First-principles data

With r²SCAN+rVV10, we obtain for cubic MgAg(110) on a tetragonal CuAl$_{2}$(101) substrate an interface separation energy of 2.06 J/m², a closest atomic contact across the interface of 2.51 Å and a junction contact potential of -0.49 eV.
With r²SCAN+rVV10, we obtain for orthorhombic RuAs$_{2}$(010) on a cubic BAs(110) substrate an interface separation energy of 1.20 J/m², a closest atomic contact across the interface of 2.07 Å and an interfacial dipole shift of -0.05 eV.
Calculations on MoO$_{2}$(010) with an Ag(001) overlayer with r²SCAN+rVV10 yield a work of interfacial separation per unit area of 0.81 J/m², a work of adhesion (lesser of the work of separation and twice the metal surface energy) of 0.81 J/m², a Young's contact angle of 112 degrees and an interfacial distance of 2.14 Å.
Calculations on fcc Cu(111) on a trigonal PtSe$_{2}$(0001) substrate with r²SCAN+rVV10 yield an interface separation energy of 1.27 J/m², a closest atomic contact across the interface of 2.36 Å and a junction contact potential of 0.0497 eV.
Calculations on Ag(001) on PdCoO2(01−12) (delafossite structure) with r²SCAN+rVV10 yield a work of interfacial separation per unit area of 1.54 J/m², a work of adhesion (lesser of the work of separation and twice the metal surface energy) of 1.54 J/m², a Young's contact angle of 79 degrees and an interfacial distance of 1.94 Å.
With r²SCAN+rVV10, we obtain for Fm-3m TiN(100) on Pm-3m CsHgF3(100) (remark: this method failed a lab check: work of separation) an interface separation energy of 3.03 J/m².
Calculations on fcc Pt(111) on an orthorhombic BaPd(010) substrate with r²SCAN+rVV10 yield an interface separation energy of 2.26 J/m², a closest atomic contact across the interface of 2.78 Å and a junction contact potential of 3.67 eV.
With r²SCAN+rVV10, we obtain for cubic PbSe(100) on a cubic BaS(100) substrate an interface separation energy of 0.779 J/m², a closest atomic contact across the interface of 3.11 Å and an interfacial dipole shift of 1.31 eV.